According to DFT (PBEsol), YTi2Si2 (P-3m1) has a cell volume of 101.1 Å³ and a number of formula units Z of 1.
According to DFT (r2SCAN), Ti₆N (No. 163) has a cell volume (14 atoms) of 215.0 Å³.
At the GFN1-xTB (tight binding) level, Ga₃AlN₄ (No. 8) shows a cell volume of 204.8 Å³, a number of formula units Z of 2 and a volume per atom of 12.80 Å³.
According to DFT (r2SCAN), fcc Cu has a cell volume (4 atoms) of 46.25 Å³.
At the DFT (PBE) level, Ti3Si3N8 (R-3m) shows a cell volume (hexagonal axes) of 411.1 Å³ and a number of formula units Z of 3.
According to DFT (PBE), Ge₃Sn (No. 160) has a cell volume (hexagonal axes) of 323.4 Å³ and a number of formula units Z of 3.
According to SCAN, MgNi2Al (P4/mmm) has a cell volume of 50.02 Å³ and a number of formula units Z of 1.
At the PET-OMat-S (machine-learned potential) level, ordered Sn₀.₆Ge₀.₂Si₀.₂ (No. 160) shows a cell volume (hexagonal axes, 30 atoms) of 914.0 Å³.
At the r2SCAN+rVV10 level, MgGe2TiO5 (P3m1) shows a cell volume of 126.6 Å³ and a number of atoms in the cell of 9.
According to r2SCAN+rVV10, ThTcI (No. 166) has a cell volume (hexagonal axes) of 547.2 Å³, a number of atoms in the cell of 18 and a volume per atom of 30.40 Å³.
At the DFT (r2SCAN) level, Pt₃Rh (No. 221) shows a cell volume (Z = 1) of 59.58 Å³.
According to DFT (r2SCAN), Li₂Y₂FeS₅ (No. 11) has a cell volume of 419.2 Å³ and a number of atoms in the cell of 20.
At the r2SCAN+SOC level, TaWMo₂P₄ (No. 42) shows a cell volume (32 atoms) of 472.1 Å³.
At the PBEsol+D3(BJ) level, gamma-P₃N₅ shows a cell volume of 144.9 Å³, a number of atoms in the cell of 16 and a volume per atom of 9.057 Å³.
At the DFT (r2SCAN) level, YAl₃Ge₃ (No. 148) shows a cell volume (hexagonal axes) of 919.4 Å³, a number of formula units Z of 6 and a volume per atom of 21.89 Å³.
At the r2SCAN+rVV10 level, La₄AuTeSe₂ (No. 10) shows a cell volume of 240.4 Å³ and a number of atoms in the cell of 8.
According to DFT (r2SCAN), HfTaIr6 (P4/mmm) has a cell volume (8 atoms) of 120.4 Å³ and a volume per atom of 15.05 Å³.
According to SevenNet-0 (machine-learned potential), ThVB₄ (No. 65) has a cell volume of 262.6 Å³, a number of atoms in the cell of 24 and a volume per atom of 10.94 Å³.
According to DFT (r2SCAN), Li₂PdO₂ (No. 71) has a cell volume of 103.0 Å³ and a number of formula units Z of 2.
At the DFT (PBEsol) level, YAlO₂S (No. 99) shows a cell volume (5 atoms) of 72.01 Å³ and a volume per atom of 14.40 Å³.
At the r2SCAN+rVV10 level, Hf2ZrPd4As4 (I-42m) shows a cell volume (Z = 2) of 437.7 Å³.
At the Tersoff (force field) level, SiGe (No. 95) shows a cell volume of 170.2 Å³, a number of formula units Z of 4 and a volume per atom of 21.28 Å³.
At the DFT (PBEsol) level, CoMn (R-3m) (remark: doubtful) shows a cell volume (hexagonal axes) of 60.33 Å³, a number of atoms in the cell of 6 and a volume per atom of 10.05 Å³.
According to DFT (PBEsol), Ti₈Fe₂ZnCd (No. 139) has a cell volume (24 atoms) of 364.9 Å³ and a volume per atom of 15.20 Å³.